Simulation summary

[DFT-r2SCAN] MnNa₂Se₃ in C2/m: maximum spin moment within an atomic sphere = 3.31 μB
[DFT-r2SCAN] YMn3Si2 in P6/mmm: maximum spin moment within an atomic sphere = 3.08 μB
[r²SCAN+U] MnK₂P₂O₇ in P2₁/c: maximum spin moment within an atomic sphere = 4.29 μB, min E(other magnetic orders) − min E(altermagnetic orders) = -1.3 meV per magnetic atom